{"formula": "amorphous tantalum titanium oxide (Ta₀.₅₁Ti₀.₄₉O₂.₂₅₅)", "xc": "r2SCAN+rVV10", "remark": "a learned potential made the glass", "dielectric constant (electronic part)": 4.83, "static permittivity εs": 24.7}
{"formula": "amorphous silicon aluminum boron oxide (Si₀.₆Al₀.₂₇B₀.₁₃O₁.₈)", "xc": "r2SCAN+rVV10", "remark": "a learned potential made the glass", "dielectric constant (electronic part)": 2.26, "static permittivity εs": 4.73}
{"formula": "amorphous aluminum hafnium zirconium lanthanum oxide (Al₀.₇₅Hf₀.₁Zr₀.₁La₀.₀₅O₁.₆)", "xc": "r2SCAN+rVV10", "remark": "a learned potential made the glass", "dielectric constant (electronic part)": 3.27, "static permittivity εs": 11.5}
{"formula": "a-Si₄₀.₃Zr₂.₁O₂.₉N₅₄.₇", "xc": "r2SCAN+rVV10", "remark": "a learned potential made the glass", "dielectric constant (electronic part)": 4.28, "static permittivity εs": 9.26}
{"formula": "an amorphous solid of 49.3% PbO, 50.7% SiO2 by moles", "xc": "r2SCAN+rVV10", "remark": "a learned potential made the glass", "dielectric constant (electronic part)": 3.52, "static permittivity εs": 13.0}
{"formula": "a-Se-S-As (31 at.% S and 26 at.% As, balance Se)", "xc": "r2SCAN+rVV10", "remark": "a learned potential made the glass", "dielectric constant (electronic part)": 6.86, "static permittivity εs": 9.71}
{"formula": "a-Ta-Zr-O (cation ratio Ta:Zr = 88:12)", "xc": "r2SCAN+rVV10", "remark": "a learned potential made the glass", "dielectric constant (electronic part)": 4.30, "static permittivity εs": 20.1}
{"formula": "amorphous aluminum lanthanum hafnium oxide (Al₀.₄₆La₀.₃₆Hf₀.₁₈O₁.₅₉)", "xc": "r2SCAN+rVV10", "remark": "a learned potential made the glass", "dielectric constant (electronic part)": 3.60, "static permittivity εs": 16.3}
{"formula": "amorphous silicon calcium lanthanum oxide (Si₀.₅₄Ca₀.₂₇La₀.₁₉O₁.₆₃₅)", "xc": "r2SCAN+rVV10", "remark": "a learned potential made the glass", "dielectric constant (electronic part)": 2.90, "static permittivity εs": 10.1}
{"formula": "amorphous germanium tantalum oxide (Ge₀.₆Ta₀.₄O₂.₂)", "xc": "r2SCAN+rVV10", "remark": "a learned potential made the glass", "dielectric constant (electronic part)": 3.32, "static permittivity εs": 9.62}